According to DFT (r2SCAN), HoScReOs3 (R3m) (remark: 4f moments left out) has a net magnetic moment of 0.00 μB/formula unit.
At the DFT (r2SCAN) level, Hf8FeZn2 (No. 12) shows a net moment of 0.59 μB/formula unit.
According to DFT (r2SCAN), SrPdNpS3 (P21/m) has a net moment of 3.50 μB/formula unit.
According to r2SCAN+SOC, KCdCrBr6 (No. 149) (remark: another spin order may be lower) has a total spin moment per formula unit of 3.00 μB.
At the DFT (r2SCAN) level, VSn4S9Se (P3m1) (remark: another spin order may be lower) shows a net magnetic moment per formula unit of 0.99 μB.
At the DFT (r2SCAN) level, Ti2W3N5 (No. 40) shows a net moment per formula unit of 0.00 μB.
According to DFT (r2SCAN), neodymium pyrogermanate (No. 14) (remark: 4f moments left out) has a magnetic moment of 0.00 μB per formula unit.
At the r2SCAN+rVV10 level, Ba2MgZn3Bi4 (No. 21) shows a total spin moment of 0.00 μB/formula unit.
At the DFT (PBE) level, Y3Co6Sb5 (Pmmn) (remark: another spin order may be lower) shows a magnetic moment per formula unit of 3.54 μB.
At the DFT (r2SCAN) level, LaYNiMnO6 (No. 7) shows a total spin moment of 0.00 μB/formula unit.
At the HSE06+D3 level, Li2CdSiTe4 (No. 121) shows a magnetic moment per formula unit of 0.00 μB.
At the DFT (r2SCAN) level, Gd3InS6 (Pnnm) shows a total spin moment per formula unit of 0.00 μB.
At the r2SCAN+rVV10 level, SrSn4Te5 (No. 79) shows a net magnetic moment of 0.00 μB/formula unit.
According to DFT (r2SCAN), BaNd2O4 (No. 62) (remark: 4f moments left out) has a magnetic moment of 0.00 μB/formula unit.
At the DFT (r2SCAN) level, Pt5CdAs (No. 123) shows a net moment of 0.00 μB/formula unit.
According to DFT (r2SCAN), MoMnB2 (No. 59) has a net moment of 2.29 μB per formula unit.
At the DFT (r2SCAN) level, ReOsB4 (No. 187) shows a total magnetic moment per formula unit of 0.00 μB.
At the r2SCAN+rVV10 level, Bi3Mn2SbSeS7 (No. 11) shows a magnetic moment of 0.00 μB per formula unit.
At the DFT (PBEsol) level, BaAgIn4 (No. 63) shows a magnetic moment per formula unit of 0.00 μB.
At the DFT (r2SCAN) level, CaEu2SbO6 (P21/c) shows a magnetic moment of 0.00 μB/formula unit.
According to DFT (PBE), Cr6BPb5C (No. 38) has a net moment per formula unit of 0.00 μB.
According to GAM, Li2Cd2Ti (No. 83) (remark: another spin order may be lower) has a net moment of 2.13 μB/formula unit.
At the DFT (r2SCAN) level, Mg2HgTe3 (No. 144) shows a total magnetic moment of 0.00 μB per formula unit.
According to DFT (r2SCAN), Fe2CoAl2B2 (No. 65) (remark: the magnetic order is undecided) has a total spin moment of 0.00 μB per formula unit.
At the SCAN level, FeNi (No. 221) shows a total spin moment of 3.82 μB per formula unit.
At the r2SCAN+U level, Na2Co(SeO4)2 (No. 2) shows a total spin moment of 0.00 μB per formula unit.
At the DFT (r2SCAN) level, DySI (No. 59) (remark: 4f moments left out) shows a total spin moment of 0.00 μB per formula unit.
According to r2SCAN+rVV10, zinc-blende CdTe (F-43m) has a net magnetic moment of 0.00 μB per formula unit.
According to r2SCAN+rVV10, Ag3As2 (No. 166) has a net magnetic moment of 0.00 μB/formula unit.
According to DFT (r2SCAN), Rb3Ba7Ni5Ir5O30 (No. 160) (remark: the magnetic order is undecided) has a total spin moment of 8.16 μB per formula unit.
According to vdW-DF-C09, VW2NbS8 (No. 25) has a total spin moment of 0.02 μB/formula unit.
At the DFT (r2SCAN) level, AgAu4 (No. 87) shows a magnetic moment of 0.00 μB per formula unit.